Calculated properties

Crystal  Symmetry  System  Functional  Remark  Result
Hf5Mg3N3Zr  Cm  -  OFR2  doubtful: it includes the strain energy of another functional's geometry  formation energy referenced to the C2/m phases of MgZr2N and MgHf2N -0.972 meV atom⁻¹
Al4Au4Ba  P4_2/nmc  -  r²SCAN  -  average partial charge on barium by Bader partitioning 1.33 e; average partial charge on gold by Bader partitioning -1.99 e; average partial charge on aluminum by Bader partitioning 1.66 e
BaCuTe3Y(001) surface  Cmcm  outermost layer a half-occupied layer of BaCuTe, subsurface Te  r2SCAN+rVV10  -  surface energy 0.62 J m⁻²
Pb3HgSSe3  Pm  on the lattice of Cd3HgSSe3  M06-HF  -  theoretical VBM–CBM gap 5.40 eV
C10H8Cl2N8Zn  Cc  -  r2SCAN+rVV10  -  V/N 11.3 Å³/atom
C12H26Br2N2O2  P-1  -  r2SCAN+rVV10  -  nearest-neighbour H–O distance 0.98 angstrom; nearest-neighbour H–N distance 1.03 angstrom; nearest-neighbour C–H distance 1.09 angstrom; nearest-neighbour H–Br distance 2.22 angstrom
TaMoS3Te  P3m1  +1% biaxial strain in the (0001) plane  rVV10  without LO-TO splitting  top zone-centre optical mode 408 cm⁻¹
Br3Cl4Nb3Te  P3m1  -  r2SCAN+rVV10  -  Nb 4d PDOS per atom integrated over occupied states 4.0; occupied Nb 4d band center relative to the valence band maximum -2.52 eV; Te 5s PDOS per atom integrated over occupied states 1.8; occupied Te 5s band center relative to the valence band maximum -10.66 eV; Te 5p PDOS per atom integrated over occupied states 4.0; occupied Te 5p band center relative to the valence band maximum -2.16 eV
Ge3Hf5N  P6_3/mcm  -  r²SCAN  -  mean Bader basin volume V_Bader of Hf 14.2 Å^3; mean Bader basin volume V_Bader of Ge 22.5 Å^3; mean Bader basin volume V_Bader of N 11.9 Å^3
AcO20Pa9  P-1  -  r²SCAN  -  Fermi-level density of states g(EF) in the presence of SOC 0.85 per eV per atom
AmI3O9  P2_1/c  -  r²SCAN  -  magnetic moment 0.46 μB per atom
Sc2(SeO3)(SeO4)(TeO3)  P21/c  at 300 K  r²SCAN  -  single-grain lattice thermal conductivity κl (a axis, 100 nm grain) 1.2 W m-1 K-1; lattice contribution to the thermal conductivity along b within one grain of size 100 nm 1.1 W m-1 K-1; single-grain lattice thermal conductivity κl (c axis, 100 nm grain) 0.81 W m-1 K-1
Au4Cu2La  I4/mmm  -  PET-MAD, harmonic, on a structure that the potential relaxed and DFT didn't  -  minimum optical mode frequency at Γ from a machine-learning force field (MLFF, imaginary modes negative) 14 cm⁻¹; highest Γ-point phonon frequency without LO-TO splitting (machine-learning potential) 139 cm⁻¹; lowest phonon frequency at cell-doubling wavevectors from a machine-learning potential (negative if imaginary) -14 cm⁻¹; frequency of the most unstable phonon mode with a machine-learned interatomic potential (negative, or 0 if all modes are stable) -14 cm⁻¹; phonon ω_max (MLIP) 144 cm⁻¹
Ni2PtSi  Fmmm  -  r²SCAN  -  η of the EFG at Si 0.94
AgMnO8P2  C2/m  -  r²SCAN  -  nearest-neighbour P–O distance 1.51 angstrom; nearest-neighbour Mn–O distance 1.84 angstrom; nearest-neighbour Ag–O distance 2.07 angstrom
CaCuCrS3  P21/m  (100) surface, ending in Cu over S, from the bulk band edges  r²SCAN  -  VBM depth below vacuum 4.88 eV
LaMoO4  Cmcm  -  r2SCAN+U  -  Vzz(La) -19.4 ×10²¹ V/m²; η of the EFG at La 0.96; La NQCC (absolute value) 96.5 MHz; highest nuclear quadrupole resonance frequency of lanthanum 18.6 MHz; Vzz(Mo) -12.8 ×10²¹ V/m²; η of the EFG at Mo 0.89
CdCsO9P3  Pnma  cesium-on-cadmium antisite (Cs_Cd)  r2SCAN with HSE06 band edges  further charges may be stable  unpaired electron number in the q = 0 state 1; unpaired electron number in the q = -1 state 0.00
Cs2ZrIBr5  I4mm  -  r2SCAN+rVV10  -  Zr NQCC (absolute value) 7.56 MHz; highest nuclear quadrupole resonance frequency of zirconium 2.27 MHz; Vzz(I) 19.9 ×10²¹ V/m²; η of the EFG at I 0.00; I NQCC (absolute value) 332 MHz; highest nuclear quadrupole resonance frequency of iodine 99.5 MHz
ZrTe  P4/nmm  +2.4% biaxial strain in the (001) plane  PET-OMAD-S+D3(BJ) (machine-learned potential)  -  lowest optical-branch frequency at the BZ center (negative for an imaginary mode) 72.86 cm⁻¹
Ca5In2Sn  I4/mcm  -  r²SCAN  -  average partial charge on calcium by Bader partitioning 1.31 e; average partial charge on indium by Bader partitioning -1.95 e; average partial charge on tin by Bader partitioning -2.65 e
Au2Ga2HfMg2  R-3m  -  SCAN+rVV10  -  V/N 17.8 Å³/atom
Sc5Si6  Cmmm  (131) surface  r²SCAN  -  surface energy 1.17 J m⁻²
Cd3BeSe4  P-43m  In on Cd's site  DD-RSH-CAM  -  transition level ε(0/+) measured from the VBM 2.58 eV; transition level ε(0/+) measured down from the CBM 0.02 eV
Cu2FO2  I4/mmm  -  r²SCAN  -  volume-normalised absorption cross-section of a small spherical particle in water over 400–700 nm 42 μm²/μm³; volume-normalised absorption cross-section of a small spherical particle in water over 700–1350 nm 7.7 μm²/μm³
IrO6Y3(21-34) surface  R-3  outermost layer YO2, subsurface YIrO2  r²SCAN  -  theoretical band gap energy at the crystal face 0.15 eV
Ge2HfZr2  P4/mbm  -  r²SCAN  -  interband ε2 at 0.5 eV 44; interband ε2 at 0.75 eV 39; interband ε2 at 1 eV 28; interband ε2 at 1.25 eV 19; interband ε2 at 1.5 eV 19; interband ε2 at 2 eV 17
Ba2LaMnTe5  Cmc21  -  r2SCAN+rVV10  -  me* 6.10 m_e
Al3PtY4  Pmm2  -  optB88-vdW  -  D(E) averaged from about 0.4 eV below to about 0.4 eV above EF 0.872 states/eV per atom
CdO6Sr2U  P2_1/c  -  r²SCAN  -  phonon cutoff frequency 718 cm⁻¹; phonon band center 268 cm⁻¹; Debye temperature from the mean lattice vibrational frequency 515 K; largest phonon band gap 46 cm⁻¹; ZPVE 49.9 meV atom⁻¹; specific heat cv at 298 K 0.340 kJ/(kg K)
HfNi4Sb4Zr2  I-42m  electrons in the conduction band  HSE06 with spin–orbit coupling  -  600 K Seebeck coefficient when doped to 1e+18 carriers per cubic centimeter -628 uV/K; 600 K Seebeck coefficient when doped to 1e+19 carriers per cubic centimeter -435 uV/K; 600 K Seebeck coefficient when doped to 1e+20 carriers per cubic centimeter -244 uV/K; 600 K Seebeck coefficient when doped to 1e+21 carriers per cubic centimeter -88 uV/K
ZrVNi2Ge4  P4mm  -  SevenNet-l3i5 (machine-learned potential)  -  V/N 15.0 Å³/atom